Simulation summary

Compound; Space group; Method; Result
triclinic PS₅Cl; P1, triclinic; r2SCAN+rVV10 shifted to the HSE06 gap; "zero-frequency electronic refractive index 2.16; electronic part of the relative permittivity (εel) 4.65; refractive index at a wavelength of 589 nm 2.26; optical birefringence (λ → ∞) 0.427; double refraction for 589 nm light 0.512; Abbe number Vd 15"
orthorhombic ditungsten pentoxide; Pmma, orthorhombic; r2SCAN+U; bulk modulus B0 212 GPa